DFT results

formula & space group & system & method & remark & result \\
\hline
Fr2TcF6 & P-3m1 & - & DFT-r2SCAN & - & maximum phonon frequency 599 1/cm; highest zone-centre LO frequency 599 1/cm; ⟨ω_ph⟩ 224 1/cm; T_D derived from the average phonon frequency 429 K; largest phonon band gap 224 1/cm; energy of zero-point lattice vibrations 41.6 meV atom⁻¹ \\
tetragonal MgF2(110)/tetragonal TiAl(001) junction & - & - & r²SCAN+rVV10 & an idealized interface; this method failed its lab check & inverse interface capacitance (electronic and ionic response) -2.4 m²/F; added EOT (electronic + ionic response) -0.8 Å \\
Cu2ZrSe2S & C2/m, No. 12 & - & r²SCAN + spin-orbit coupling & The undoped crystal's own electrons and holes change the coefficient by 10 μV/K or more up to 10¹⁸ per cm³ at 600 K and up to 10¹⁹ at 900 K, and the second set's often at heavier doping and lower temperature too. Those values hang on the gap, and on giving electrons and holes the same relaxation time. r2SCAN usually makes a gap too narrow & Seebeck coefficient at zero doping and T = 300 K 132 μV K⁻¹; Seebeck coefficient at zero doping and T = 600 K -48 μV K⁻¹; Seebeck coefficient at zero doping and T = 900 K -63 μV K⁻¹ \\
Y6Ag5Ga & Cmmm, No. 65 & - & DFT-r2SCAN & - & plasma energy ħω_p 3.18 eV; root-mean-square Fermi velocity 3.95 ×10⁵ m/s; product of electrical resistivity ρ and carrier mean free path λ 20.6 ×10⁻¹⁶ Ω m²; smallest intraband plasma frequency 2.98 eV; highest plasma frequency ω_p in any direction 3.34 eV; ρ_0λ along the best axis 18.9 ×10⁻¹⁶ Ω m² \\
YZnSn & P63/mmc, No. 194 & - & DFT-r2SCAN & - & average phonon frequency of the Y atoms 131 1/cm; average phonon frequency of the Zn atoms 144 1/cm; average phonon frequency of the Sn atoms 123 1/cm \\
Y2MgGeO6 & R-3 & - & DFT-r2SCAN & - & per-atom electron population of the occupied O(2p) states 5.1; O 2p-band center vs. VBM (occupied states) -1.95 eV \\
WSi2N4 & P-6m2, No. 187 & - & r²SCAN+rVV10, harmonic & - & r2SCAN wavenumber of the lowest Γ-point optical phonon (negative when imaginary) 15 1/cm; largest vibrational wavenumber at the Brillouin-zone centre (r2SCAN, LO shift omitted) 1084 1/cm; ω_min at cell-doubling q-points (r2SCAN, negative if imaginary) 8 1/cm; softest unstable phonon frequency calculated with the r2SCAN functional (negative, or 0 if there is none) 0 1/cm; maximum phonon frequency (r2SCAN) 1084 1/cm; r2SCAN phonon frequency averaged over all modes 578 1/cm \\
CaPd6As4 & P-6m2, No. 187 & neutral Ca vacancy & DFT-r2SCAN & - & ΔM_tot per vacancy 0.00 μ_B \\